{"compound": "BaZnOSe", "space_group": "Cmcm", "method": "DFT-r2SCAN", "Vzz at the Ba nucleus [×10²¹ V/m²]": 6.18, "(Vxx − Vyy)/Vzz at the Ba site": 0.83, "Ba quadrupolar coupling constant CQ (absolute value) [MHz]": 35.3, "highest nuclear quadrupole resonance frequency of barium [MHz]": 19.6, "Vzz at the Zn nucleus [×10²¹ V/m²]": -1.45, "(Vxx − Vyy)/Vzz at the Zn site": 0.95}
{"compound": "YbPd", "space_group": "Pnma", "method": "DFT-r2SCAN", "Vzz at the Pd nucleus [×10²¹ V/m²]": 4.66, "(Vxx − Vyy)/Vzz at the Pd site": 0.28, "Pd quadrupolar coupling constant CQ (absolute value) [MHz]": 74.4, "highest nuclear quadrupole resonance frequency of palladium [MHz]": 22.0}
{"compound": "LaNiAs2", "space_group": "I-4m2, no. 119", "method": "DFT-r2SCAN", "Vzz at the La nucleus [×10²¹ V/m²]": 0.56, "(Vxx − Vyy)/Vzz at the La site": 0.00, "La quadrupolar coupling constant CQ (absolute value) [MHz]": 2.80, "highest nuclear quadrupole resonance frequency of lanthanum [MHz]": 0.599, "Vzz at the Ni nucleus [×10²¹ V/m²]": 1.15, "(Vxx − Vyy)/Vzz at the Ni site": 0.00}
{"compound": "PdAu6Al2", "space_group": "C2/m, no. 12", "method": "DFT-r2SCAN", "Vzz at the Pd nucleus [×10²¹ V/m²]": -5.92, "(Vxx − Vyy)/Vzz at the Pd site": 0.15, "Pd quadrupolar coupling constant CQ (absolute value) [MHz]": 94.4, "highest nuclear quadrupole resonance frequency of palladium [MHz]": 28.2, "Vzz at the Al nucleus [×10²¹ V/m²]": 0.64, "(Vxx − Vyy)/Vzz at the Al site": 0.78}
{"compound": "Y2Ni2Ga", "space_group": "C2/c, no. 15", "method": "DFT-r2SCAN", "Vzz at the Ga nucleus [×10²¹ V/m²]": -2.99, "(Vxx − Vyy)/Vzz at the Ga site": 0.43, "Ga quadrupolar coupling constant CQ (absolute value) [MHz]": 12.4, "highest nuclear quadrupole resonance frequency of gallium [MHz]": 6.36}
{"compound": "Rb2PdPoO6", "space_group": "P-3m1", "method": "DFT-r2SCAN", "Vzz at the Rb nucleus [×10²¹ V/m²]": 2.56, "(Vxx − Vyy)/Vzz at the Rb site": 0.00, "Rb quadrupolar coupling constant CQ (absolute value) [MHz]": 8.27, "highest nuclear quadrupole resonance frequency of rubidium [MHz]": 4.14, "Vzz at the Po nucleus [×10²¹ V/m²]": -13.6, "(Vxx − Vyy)/Vzz at the Po site": 0.00}
{"compound": "Zr2NiPt9", "space_group": "P4/mmm", "method": "DFT-r2SCAN", "Vzz at the Zr nucleus [×10²¹ V/m²]": -0.69, "(Vxx − Vyy)/Vzz at the Zr site": 0.11, "Zr quadrupolar coupling constant CQ (absolute value) [MHz]": 2.96, "highest nuclear quadrupole resonance frequency of zirconium [MHz]": 0.885}
{"compound": "Ti2Ni", "space_group": "I4/mcm", "method": "DFT-r2SCAN", "Vzz at the Ti nucleus [×10²¹ V/m²]": -1.82, "(Vxx − Vyy)/Vzz at the Ti site": 0.80, "Ti quadrupolar coupling constant CQ (absolute value) [MHz]": 10.9, "highest nuclear quadrupole resonance frequency of titanium [MHz]": 2.17, "Vzz at the Ni nucleus [×10²¹ V/m²]": -0.30, "(Vxx − Vyy)/Vzz at the Ni site": 0.00}